Ca1 Cu1 Pd1 Si2 (space group I-4m2, No. 119)
functional: DFT-r2SCAN
calculated Eg: 0.0 eV

Au1 Hf1 Zn2 (space group F-43m, No. 216)
functional: DFT-r2SCAN
calculated Eg: 0.0 eV